DFT results

PET-MAD-S 1.6 (machine-learned potential) predicts that SrLaBi in I4/mmm, No. 139 has a volume of the conventional unit cell (12 atoms) of 435.6 Å³ and a volume per atom of 36.30 Å³.